tetragonal VZr2Si2 (space group #127) by SCAN+rVV10 => unit cell volume (10 atoms) 168.0 Å³
monoclinic SnSi4Ge4C (space group #8) by HSE => cell volume (Z = 2) 398.0 Å³
rock-salt thorium(IV) carbide (space group #225) by r²SCANh => volume of the unit cell 154.7 Å³, number of atoms in the cell 8, volume per atom 19.34 Å³
monoclinic Ti2NaCl6 (space group #12) by r²SCAN+U => unit-cell volume 431.3 Å³, number of formula units Z 2, volume per atom 23.96 Å³
PbSnO2S (space group P4/mmm) by rev-vdW-DF2 => cell volume 86.15 Å³, number of formula units Z 1, volume per atom 17.23 Å³
monoclinic ordered GeTe0.5Se0.5 (space group #6) by PET-OMAD-S (machine-learned potential) => volume of the conventional unit cell (4 atoms) 98.62 Å³
orthorhombic Mn2Ba2O5 (space group #63) by r²SCAN+U => volume of the conventional unit cell 528.8 Å³, number of atoms in the cell 36, volume per atom 14.69 Å³
monoclinic BiSbS3 (space group #12) by PET-OMat-S+D3(BJ) (machine-learned potential) => cell volume V 487.8 Å³, number of atoms in the cell 20
Ti4NiBi2 (space group I4/mcm) by r²SCAN => volume of the conventional unit cell (28 atoms) 543.8 Å³
ThSi2-type barium digermanide (space group #141) by LDA => unit cell volume 317.5 Å³, number of formula units Z 4, volume per atom 26.46 Å³
monoclinic NiSc5 (space group #12) by PET-OMat-S (machine-learned potential) => volume of the unit cell (12 atoms) 260.9 Å³
orthorhombic FeAg2MgF7 (space group #46) by PBE+U => cell volume V 609.4 Å³, number of formula units Z 4
monoclinic BiSc3SeO5 (space group #11) by MACE-MPA-0 (machine-learned potential) => unit-cell volume (20 atoms) 299.1 Å³
Rb4Zr3Se14 (space group C2/c) by r²SCAN+rVV10 => unit-cell volume 2571 Å³, number of atoms in the cell 84
tetragonal ordered AlP0.5As0.5 (space group #115) by r²SCAN => unit cell volume 86.53 Å³, number of atoms in the cell 4
tetragonal GaIr2CaSi (space group #129) by r²SCAN => conventional cell volume 172.3 Å³, number of formula units Z 2